## Cd2SSe [R-3m]
GGA-PBEsol results
unit-cell volume (hexagonal axes): 252.5 Å³
number of formula units Z: 3
volume per atom: 21.04 Å³

## Cs7GeAs7S15 [P1]
r²SCAN+rVV10 results
unit-cell volume: 946.5 Å³
number of atoms in the cell: 30
volume per atom: 31.55 Å³

## intermetallic Mn₂CoIn [F-43m]
r²SCAN results
remark: not the ground state
unit cell volume (16 atoms): 234.9 Å³

## FePt2Ge2 [Cmcm]
GGA-PBE results
unit cell volume (20 atoms): 323.6 Å³
volume per atom: 16.18 Å³

## intermetallic ZrRh₃In₂ [Cmmm]
r²SCAN results
volume of the unit cell (Z = 4): 404.2 Å³

## yttrium tin nitride (YSnN₂) [R-3m]
DFT-LDA results
volume of the unit cell (hexagonal axes, Z = 3): 167.7 Å³
volume per atom: 13.97 Å³

## CoPO4 [C2/m]
rVV10 results
volume of the conventional unit cell (12 atoms): 116.8 Å³

## rubidium aluminum fluoride (RbAlF₄) [Pmmn]
r²SCAN results
cell volume (Z = 4): 327.4 Å³

## intermetallic CoNi [Pnma]
HSEsol results
remark: doubtful: it relaxed to a cell whose proportions differ from the given one's by over 8%
cell volume V (8 atoms): 86.38 Å³

## Hf4TiN4 [I4/m]
GGA-PBEsol results
cell volume V: 220.0 Å³
number of formula units Z: 2

## sodium zinc phosphide (Na₄ZnP₂) [R-3m]
PET-MAD-S 1.6+D3(BJ) (machine-learned potential) results
volume of the unit cell (hexagonal axes, 21 atoms): 501.9 Å³

## yttrium zirconium oxide (Y₆ZrO₁₂) [R-3]
r²SCAN results
volume of the unit cell (hexagonal axes): 786.0 Å³
number of formula units Z: 3

## intermetallic Nb₃Cu [Cmmm]
rev-vdW-DF2 results
cell volume (Z = 2): 132.8 Å³

## intermetallic CeRh₃ [Pm-3m]
r²SCANh results
cell volume V: 64.76 Å³
number of atoms in the cell: 4
volume per atom: 16.19 Å³

## orthorhombic Ag₃Sn
SevenNet-l3i5 (machine-learned potential) results
cell volume V (Z = 2): 156.3 Å³

## C₃H₂AgN₃O₃ [P2₁/c]
r²SCAN+rVV10 results
conventional cell volume: 498.7 Å³
number of formula units Z: 4